- Cs2TiBrI5 (I4mm): PET-OMAD-S (machine-learned potential) volume of the conventional unit cell (Z = 2) 707.3 Å³, volume per atom 39.30 Å³
- Mn2AlSbO6 (R3): DFT-r2SCAN cell volume (hexagonal axes) 328.2 Å³, number of atoms in the cell 30
- Cs3AgI2 (P-3m1): DFT-r2SCAN conventional cell volume 286.9 Å³, number of atoms in the cell 6, volume per atom 47.82 Å³
- C54 TiGe2 (Fddd): DFT-PBEsol unit cell volume (Z = 8) 371.8 Å³